At the r2SCAN with spin–orbit coupling level, Cs2PdI6 (Fm-3m) (remark: The undoped crystal's own electrons and holes change the coefficient by 10 μV/K or more up to 10²⁰ per cm³ at 300 K, up to 10²⁰ at 600 K and up to 10²¹ at 900 K, and the second set's often at heavier doping and lower temperature too. Those values, of which some even have their sign reversed, hang on the gap, and on giving electrons and holes the same relaxation time. r2SCAN usually makes a gap too narrow. HSE06 gives these bands a gap of 0.40 eV) shows an intrinsic σ/τ at 300 K of 1.4 ×10¹⁸ per Ω m s, an intrinsic σ/τ at 600 K of 5.6 ×10¹⁸ per Ω m s and an intrinsic σ/τ at 900 K of 11 ×10¹⁸ per Ω m s.

At the DFT (r2SCAN) level, FeAu₉Cu₂ (P4/mmm, No. 123) (at the lattice parameters of FePt₉Cu₂) shows a total magnetic moment per atom of 0.26 Bohr magnetons per atom.

According to r2SCAN, against HSE06's band edges, Hᵢ in Cu₂GaAlTe₄ (I4̄, No. 82) has a donor CTL below the CB minimum of 0.94 eV, an acceptor charge transition level referenced to the VBM of 0.63 eV, a distance of the deepest charge transition level from the closer band edge of 0.63 eV and a H⁺ interstitial formation energy at the valence band edge of 1.37 eV.

At the DFT (r2SCAN) level, Ta₂Ru₅Si (Pbam, No. 55) shows a stiffness matrix element C11 of 496 GPa, a stiffness matrix element C12 of 155 GPa, a stiffness matrix element C13 of 210 GPa, a stiffness matrix element C22 of 492 GPa, a stiffness matrix element C23 of 248 GPa and a stiffness matrix element C33 of 384 GPa.

According to DFT (r2SCAN), C14 GdRu₂ has a Gd local moment of 7.18 μB.

According to r2SCAN+rVV10, Nb5MoSn2 (P-4m2) has a density of states within about 0.2 eV of the Fermi energy of 1.067 states/eV per atom.

At the AFQMC on cohesion (against r2SCAN) level, beta-ZnMoO₄ shows a change in cohesive energy on going from DFT to auxiliary-field QMC of -0.02 eV/atom.

At the hybrid DFT (HSE06) level, LaInGeSe₄ (P2₁, No. 4) shows a calculated min. direct gap of 1.73 eV and a calculated E_gap with SO coupling of 1.51 eV.

According to HSE06 with spin–orbit coupling, electron carriers in La₃(BO₃)S₃ (P1̄, No. 2) has an absolute Seebeck coefficient S(T = 900 K) at doping level N = 1e+18 cm⁻³ of -585 μV/K, an absolute Seebeck coefficient S(T = 900 K) at doping level N = 1e+19 cm⁻³ of -386 μV/K and an absolute Seebeck coefficient S(T = 900 K) at doping level N = 1e+20 cm⁻³ of -189 μV/K.

At the DFT (r2SCAN) level, Hᵢ in L12 Fe₃Ga (Pm3̄m, No. 221) (remark: in a cell of 8 atoms) shows a binding energy (BE) of one additional H atom of 0.08 eV and a V(host + one H atom) − V(host) of 1.9 Å^3.

According to hybrid DFT (HSE06), RhPtAg2Al4 (P4mm) has a density of states within about 0.2 eV of the Fermi energy of 0.292 states/eV per atom.

According to PET-OMat-S (machine-learned potential), beta-Sn (I4₁/amd, No. 141) (uniaxial ε_[100] = -3.6%, ε⊥ = 0) has a lowest zone-center optical phonon frequency (negative if imaginary) of 58.35 cm⁻¹.

According to r2SCAN+U, MnZr₂TaO₈ (C2/m, No. 12) has a spontaneous magnetization of 0.32 T.

At the DFT (r2SCAN) level, MgFeIr (Imma, No. 74) (ferromagnetic alignment) shows a density of states within about 0.4 eV of the Fermi energy of 0.774 states/eV per atom, a spin polarisation near the Fermi level of -21.30 % and a largest local spin magnetic moment μ_spin of 2.686 μB.

At the DFT (r2SCAN) level, CrP₄ (Cc, No. 9) shows a total magnetic moment per atom of 0.00 Bohr magnetons per atom.

At the DFT (r2SCAN) level, the CaNi₁₂B₆(022̄1) surface (R3̄m, No. 166) (Ni₂B termination above 2 Ni) shows a vacuum work function of 4.90 eV.

At the DFT (r2SCAN) level, InF₃ (R3̄c, No. 167) shows a ν of the strongest IR band of 517 cm⁻¹, an intensity of the strongest IR band of 352 km/mol, an infrared intensity sum of 930 km/mol and a highest polar LO phonon frequency of 603 cm⁻¹.

According to DFT (r2SCAN), SrCa2Al9 (R-3m) has an interband imaginary permittivity ε″ at 0.5 eV of 119, an interband imaginary permittivity ε″ at 0.75 eV of 91, an interband imaginary permittivity ε″ at 1 eV of 49, an interband imaginary permittivity ε″ at 1.25 eV of 42, an interband imaginary permittivity ε″ at 1.5 eV of 31 and an interband imaginary permittivity ε″ at 2 eV of 24.

According to r2SCAN with HSE06 band edges, Ba on Ag's site in BaAg2MgV2O8 (P-3) (in equilibrium with the phases into which the crystal would decompose) (remark: further charges may be stable) has an E_form (EF at midgap) of 2.42 eV.

According to r2SCAN+rVV10, the body-centered cubic Na(100)/cubic PrN(100) interface has a minimum atom–atom distance between film and substrate of 2.55 angstrom and an interface dipole of -0.03 eV.

At the r2SCAN with HSE06 band edges level, Sc on Sr's site in Sr3Sc2O6 (I4/mmm) (site 2a at 0 0 0, in the growth that favours it most) (remark: further charges may be stable) shows an E_form (EF at midgap) of -0.54 eV.

According to r2SCAN with HSE06 band edges, P_{N} in CaCN₂ (R3̄m, No. 166) (remark: further charges may be stable) has a number of singly occupied orbitals in the +1 charge state of 1 and a number of singly occupied orbitals in the 0 charge state of 0.00.

At the DFT (r2SCAN) level, BaFeAsO (P4/nmm, No. 129) shows a Bader volume averaged over Ba sites of 27.3 Å^3, a Bader volume averaged over Fe sites of 14.5 Å^3, a Bader volume averaged over As sites of 31.9 Å^3 and a Bader volume averaged over O sites of 16.4 Å^3.

According to DFT (r2SCAN), SnGe3Si6 (I-4m2) (-3% uniaxial strain along [110]) has a lowest zone-center optical phonon frequency (negative if imaginary) of 68.60 cm⁻¹.

At the DFT (r2SCAN) level, the ScGa₂(001) surface (Cmmm, No. 65) (3 Ga termination above Sc₂Ga) shows a vacuum work function of 4.03 eV.

According to DFT (r2SCAN), HfRhPtZn (I4̄m2, No. 119) has a shear modulus G of 78.6 GPa, an elastic modulus (E) of 209 GPa, a lateral contraction ratio ν of 0.33, a density ρ of 14.5 g/cc, a bulk modulus under hydrostatic loading of 201 GPa and an elastic anisotropy (universal index) of 0.85.

According to DFT (r2SCAN), ScHf₂TaC₄ (P4/mmm, No. 123) has an average volume per atom of 12.1 Å³ per atom.

According to r2SCAN+rVV10 with HSE06 band edges, monoclinic InTaO₄(010) with a tetragonal AgTcO₄(112) overlayer has a valence-band edge of AgTcO₄ above that of InTaO₄ of 0.34 eV and a conduction-band edge of AgTcO₄ above that of InTaO₄ of -2.51 eV.

According to phonons at Γ and the response to a field (r2SCAN+rVV10), Ca₃Si₂P₄ (P2₁/c, No. 14) has a static dielectric constant used in AMSET of 14.4 and an effective polar optical phonon energy ħω_po of 39 meV.

At the DFT (r2SCAN) level, V₆CrSn (Pm3̄, No. 200) shows a CIE 1976 lightness of 83, an a* of -1, a b* of 4 and a C* value in CIELAB color space of 4.

At the r2SCAN+rVV10 level, ScPu₂Br₆ (C2/m, No. 12) shows a spontaneous magnetization of 0.56 T.

At the DFT (r2SCAN) level, CuCrHfS4 (Cm) (at 600 K) shows a heat-carrier mean free path (median) of 37 nm, a median heat-carrier speed of 2.5 km s⁻¹ and a median τ of heat-carrying phonons of 12 ps.